LiBaZn3As3 [R3m] was studied in r2SCAN+rVV10, where its volume of the conventional unit cell (hexagonal axes, Z = 3) equals 510.0 Å³.